Crystal	Space group	System	Method	Remark	Result
GaIn3Zr5	P6_3/mcm	-	r²SCAN	-	volume 21.7 Å³ per atom
Nb2S2Se4Ti	R3m	-	r²SCAN+rVV10	-	orbital-resolved DOS at E_F for Ti 3d (eV⁻¹ per Ti atom) 1.43; orbital-resolved DOS at E_F for Nb 4d (eV⁻¹ per Nb atom) 0.39; orbital-resolved DOS at E_F for Se 4p (eV⁻¹ per Se atom) 0.067; orbital-resolved DOS at E_F for S 3p (eV⁻¹ per S atom) 0.11
DyHo3Li4S8	R-3m	-	r²SCAN	-	energy above the convex hull 0.0 meV atom⁻¹; mass density 4.84 g cm⁻³
Ba2O6SbTl	Fm-3m	-	HSE06	-	computed minimum direct energy gap 1.12 eV; computed band gap including spin-orbit coupling 1.10 eV; computed minimum direct band gap with spin-orbit coupling 1.10 eV
(11-20)-oriented I6Li2Th surface	P-31c	slab: large	the study of adsorption in HSE06+D4 (starting from r²SCAN+rVV10's structures)	-	ΔE_ads(CO) at the HSE06-D4 level -0.47 eV
wurtzite AlN	P6_3mc	defect pair of an Al vacancy defect and a C-on-N substitution	HSE06	C_N–v_Al(+5) can rearrange into a lower defect; C_N–v_Al(+5) may not be converged; C_N–v_Al can rearrange into a lower defect; shallow levels aren't counted	max. stable charge state 5 e
(101)-oriented AgAlCd2Se4 surface	I-42m	a half layer of Ag termination above Se	r²SCAN+rVV10	-	E_surf 0.52 J/m^2
AlGeW	Fdd2	-	r²SCAN	-	main component V_zz of the EFG tensor at Ge -6.66 ×10²¹ V/m²; η_Q(Ge) 0.37; magnitude of C_Q(Ge) 31.6 MHz; highest NQR transition frequency for Ge 5.20 MHz
Au2Ba5In	I4/mcm	-	r²SCAN	-	main component V_zz of the EFG tensor at In -1.53 ×10²¹ V/m²; η_Q(In) 0.00; magnitude of C_Q(In) 28.5 MHz; highest NQR transition frequency for In 4.75 MHz
(101)-oriented P2S6Zr surface	P4_2/m	2 S termination above S	r²SCAN	-	E_surf 0.25 J/m^2
Br8MnTl6	Fm-3m	-	r²SCAN+U+rVV10	-	electron DOS effective mass 0.31 m0; conduction-band effective DOS at 300 K 4.3e+18 cm^-3; energy distance to the next-lowest conduction band with the same spin orientation 0.37 eV; valence-band hole effective mass 0.71 m0; density of states effective mass of holes 1.3 m0; 300 K effective density of valence-band states N_V 3.7e+19 cm^-3
AgLaMg	P-62m	-	r²SCAN	-	ħω_max 29 meV
ZrPd2Si2	Cmc21	-	r²SCAN	-	unscreened plasma energy of the conduction electrons 3.15 eV; lowest principal unscreened plasma frequency 2.80 eV; position of the lowest plasmon resonance 17.91 eV; total solar absorptance of an opaque surface 46 %; daylight transmittance of a 10 nm film 29 %; spectral width of the hyperbolic regime 0.00 eV
La3CoSb	Pm-3m	-	r²SCAN+rVV10	-	magnetic moment 0.00 μ_B/atom
Rh3V2	Immm	pressure: 12 GPa	r²SCAN	without LO-TO splitting	top zone-centre optical mode 288 cm^-1
Ni2PdPt	P4/mmm	-	r²SCAN	-	resistivity × MFP, worst axis 6.10 ×10⁻¹⁶ Ω m²; charge-current spin polarization P_j 14 %
SrGaTaO5	C2/c	Si on Ga's site	r²SCAN with HSE06 band edges	further charges may be stable	FWHM at 300 K of the luminescence from hole capture by a centre of charge 0 0.66 eV
InTi2Zr2	I4/mmm	-	r²SCAN	-	ε_1 at 633 nm -0.07; absorptive part ε_2 of the complex permittivity for 633 nm light 21
Ge2HfLu2O12Y2	C2/m	temperature: 300	Boltzmann equation in PET-MAD, on a structure that the potential relaxed and DFT didn't	-	relative coherence contribution to the lattice thermal conductivity at 300 K (BTE, machine-learned potential) 4.47 %; MLIP-BTE ratio of four-phonon to total scattering for heat-conducting modes at T = 300 K 2.7 %; phonon mean-free-path at a normalised accumulated thermal conductivity of 0.5 at 300 K (Peierls–Boltzmann equation, ML interatomic potential) 76.6 nm; MLIP lattice thermal conductivity in the a direction at 300 K from the phonon BTE 11.82 W/m-K; lattice thermal conductivity along the b axis at 300 K from the Boltzmann transport equation with a machine-learning potential 11.19 W/m-K; κ_L along c at 300 K (MLIP-BTE) 8.46 W/m-K
film of P2_1/m ZrS3(001) on Pnnm FeAs2(010)	-	-	r²SCAN+rVV10	-	W_sep 0.29 J/m^2; closest atomic contact across the interface 3.28 Å; interface dipole potential step ΔV -0.18 eV
LiMg2Fe3O4(BO3)2	Pbam	-	r²SCAN+U	-	mass density 3.94 g cm⁻³; decomposition energy ΔE_d (compound minus competing phases) 17 meV atom⁻¹
Bi2InO6Sc	R3	-	r²SCAN	-	bulk/shear modulus ratio 2.37; longitudinal sound velocity 4.14 km/s; transverse speed of sound 2.15 km/s; Debye-averaged speed of sound 2.41 km/s; Debye temperature θ_D 296 K; amorphous limit of the lattice thermal conductivity 0.80 W/m-K
As4Cu2SiSn	I-4	-	r²SCAN	-	magnitude of C_Q(As) 83.8 MHz; highest NQR transition frequency for As 47.3 MHz
BrGaSr2	P2_1/m	-	r²SCAN+rVV10	-	average partial charge on strontium by Bader partitioning 1.32 e; average partial charge on gallium by Bader partitioning -1.70 e; average partial charge on bromine by Bader partitioning -0.93 e
AlMg2NaS4	I-42m	-1.2% biaxial strain parallel to (100)	PBEsol	-	strain energy E_s 1.260 meV atom⁻¹; average in-plane stress (tensile positive) -0.759 GPa
InPt6Zn5	Immm	-	r²SCAN	-	orbital-resolved DOS at E_F for Pt 5d (eV⁻¹ per Pt atom) 0.15; orbital-resolved DOS at E_F for Zn 3d (eV⁻¹ per Zn atom) 0.008; orbital-resolved DOS at E_F for In 5s (eV⁻¹ per In atom) 0.055; orbital-resolved DOS at E_F for In 5p (eV⁻¹ per In atom) 0.28
KCaGeBr5	C2/c	-	r²SCAN+rVV10	-	energy above the convex hull 57 meV atom⁻¹; crystal binding energy relative to isolated atoms 3.36 eV per atom; mass density 3.36 g cm⁻³
CaLaY	P4/nmm	-	r²SCAN	-	compression modulus 25 GPa
La4Mg3Sn	R-3m	-	r²SCAN	-	unscreened plasma energy of the conduction electrons 2.25 eV; lowest principal unscreened plasma frequency 2.00 eV; position of the lowest plasmon resonance 11.02 eV; −ε_1/ε_2 at 633 nm 0.16; total solar absorptance of an opaque surface 42 %; daylight transmittance of a 10 nm film 24 %
AuZn4Ga	P4/mmm	(110) surface, 9.7 Å film	PBEsol	-	E_surf 0.59 J/m^2
Ag2GaBO4	I-4	interstitial H, in equilibrium with the phases into which the crystal would decompose	r²SCAN with HSE06 band edges	-	formation energy with the Fermi level at midgap 1.00 eV
TaMo3Se7Te	P3m1	at 4.5 GPa	r²SCAN+D3(BJ)	without LO-TO splitting	top zone-centre optical mode 353 cm^-1